Q: What does r2SCAN+rVV10 give for AlPSe [C2/m] (at 300 K)?
A: The median speed of the phonons responsible for heat conduction along the hardest heat-flow direction is 1.2 km/s and the median lifetime of phonons carrying heat along the worst-conducting direction is 30 ps.

Task: estimate the r2SCAN meta-GGA result for GdZnAsO [P4/nmm] (at 600 K).
Answer: κ-weighted median phonon group velocity for transport along the most conductive direction 1.9 km/s and median relaxation time of heat-carrying phonons along the highest-κ direction 3.6 ps

Q: What does r2SCAN meta-GGA give for Gd3BiO3 [C2/m] (at 300 K)?
A: The κ-weighted median phonon group velocity for transport along the most conductive direction is 1.6 km/s and the median relaxation time of heat-carrying phonons along the highest-κ direction is 11 ps.

Q: What does r2SCAN+U give for Fe2(SO4)3 [R-3] (at 300 K)?
A: The thermal-conductivity-weighted median phonon group velocity is 2.4 km/s.

Q: What does r2SCAN+rVV10 give for GaTeF [Pnnm] (at 300 K)?
A: The median speed of the phonons responsible for heat conduction along the hardest heat-flow direction is 1.2 km/s and the median lifetime of phonons carrying heat along the worst-conducting direction is 24 ps.

Q: What does r2SCAN meta-GGA give for anti-CdI2-type Ta2C (at 600 K)?
A: The κ-weighted median phonon group velocity for transport along the most conductive direction is 1.5 km/s and the median relaxation time of heat-carrying phonons along the highest-κ direction is 45 ps.

Q: What does r2SCAN meta-GGA give for AlH3 [Pnnm] (at 300 K)?
A: The κ-weighted median phonon group velocity for transport along the most conductive direction is 4.7 km/s and the median relaxation time of heat-carrying phonons along the highest-κ direction is 13 ps.

Q: What does r2SCAN meta-GGA give for Ca2HfS4 [Cmmm] (at 300 K)?
A: The median speed of the phonons responsible for heat conduction along the hardest heat-flow direction is 1.9 km/s and the median lifetime of phonons carrying heat along the worst-conducting direction is 13 ps.

Q: What does r2SCAN meta-GGA give for SrPt2O6 [P-31m] (at 300 K)?
A: The median speed of the phonons responsible for heat conduction along the hardest heat-flow direction is 1.2 km/s and the median lifetime of phonons carrying heat along the worst-conducting direction is 16 ps.

Task: estimate the r2SCAN+rVV10 result for ZrTeS2 [P2_1/m] (at 300 K).
Answer: κ-weighted median phonon group velocity for transport along the most conductive direction 2.1 km/s and median relaxation time of heat-carrying phonons along the highest-κ direction 21 ps

Task: estimate the r2SCAN+rVV10 result for WMo3Te2Se2S4 [P3m1] (at 600 K).
Answer: κ-weighted median phonon group velocity for transport along the most conductive direction 2.4 km/s and median relaxation time of heat-carrying phonons along the highest-κ direction 18 ps

Task: estimate the r2SCAN+rVV10 result for CsTmSiS4 [P212121] (at 600 K).
Answer: κ-weighted median phonon group velocity for transport along the most conductive direction 1.2 km/s and median relaxation time of heat-carrying phonons along the highest-κ direction 3.2 ps